When tin silicide (Sn<sub>2</sub>Si<sub>3</sub>) (space group Imm2, No. 44) (at 6 GPa) is calculated with PBEsol, the volume is 23.4 Å³/atom.
When the Co-Nb compound CoNb<sub>6</sub> (space group I4/mmm, No. 139) is calculated with PBEsol, the volume is 16.4 Å³/atom.
We ran SevenNet-l3i5 (machine-learned potential) on Ba<sub>3</sub>AlO<sub>4</sub>F (space group I4/mcm, No. 140) and found that its volume is 17.4 Å³/atom.
We ran HSE06 on Ti3Sn (space group Pm-3m) (-1.6% biaxial strain in the (001) plane) and found that its volume is 17.6 Å³/atom.